Calculated properties

## R-3m KLuS<sub>2</sub>(10-14)/R3m GeTe(11-20)
r2SCAN+rVV10 results
ideal work of separation: 0.427 J/m2
shortest interfacial contact distance: 2.44 Å
interface dipole potential step ΔV: -0.779 eV

## AgCuSc<sub>2</sub>O<sub>4</sub> [P-6m2, #187], calculated at 300 K
r2SCAN results
median mean free path of heat-carrying phonons: 62 nm
median group velocity of heat-carrying phonons: 3.8 km s⁻¹
median relaxation time τ of the heat carriers: 19 ps